{"compound": "tetragonal AlCa₂O₃Br", "space_group": "P4/nmm", "method": "r2SCAN+rVV10", "hole effective mass in the ab plane [m₀]": 0.88}
{"compound": "CaRhCu", "space_group": "Imma", "method": "DFT-r2SCAN", "remark": "metallic, and in good metals electrons carry most of the heat", "electron thermal conductivity ke at 300 K (WF law) [W m⁻¹ K⁻¹]": 24, "Pugh's ratio B/G": 2.49, "speed of sound (longitudinal) [km s⁻¹]": 4.91, "transverse acoustic velocity [km s⁻¹]": 2.51, "average elastic wave velocity vm [km s⁻¹]": 2.81, "Debye temperature (ΘD) [K]": 326, "κ_min [W m⁻¹ K⁻¹]": 0.84}